Calculated properties

At the r²SCAN level, CuLaPd (P6̄m2, hexagonal) shows a volume of the unit cell of 64.83 Å³ and a number of atoms in the cell of 3.
At the revPBE+D3 level, rhombohedral perovskite Br₃CsGe shows a unit-cell volume (hexagonal axes) of 536.7 Å³, a number of formula units Z of 3 and a volume per atom of 35.78 Å³.
At the r2SCAN+U level, Mn₂O₁₂P₃ (R3̄, rhombohedral) shows a unit cell volume (hexagonal axes) of 1214 Å³ and a number of formula units Z of 6.
According to HSE, AuKS₂ (Cmcm, orthorhombic) has a conventional cell volume of 514.6 Å³ and a number of formula units Z of 4.
At the SCAN level, CdI2-type GeI₂ (P3̄m1, trigonal) shows a unit-cell volume (Z = 1) of 111.0 Å³.
According to vdW-DF-cx, GaInPSb (Cm, monoclinic) has a volume of the unit cell (16 atoms) of 444.1 Å³.
At the SevenNet-0 (machine-learned potential) level, BiHf₂SbTi₂ (I4mm, tetragonal) shows a unit-cell volume (12 atoms) of 253.0 Å³.
At the r²SCAN level, TlAg(BF4)2 (R-3) shows a unit cell volume (hexagonal axes, Z = 3) of 519.5 Å³.
At the r²SCAN level, FrAsH (C2/m) shows a unit cell volume (Z = 4) of 374.2 Å³.
According to DFT-LDA, SnSiO4 (P321) has a volume of the unit cell of 230.3 Å³ and a number of formula units Z of 2.
According to optB86b-vdW, HfO₆Zr₅ (P6̄2m, hexagonal) has a unit cell volume of 153.4 Å³ and a number of formula units Z of 1.
According to GGA-PBEsol, AgScTeS (I212121) has a volume of the conventional unit cell of 438.3 Å³ and a number of formula units Z of 4.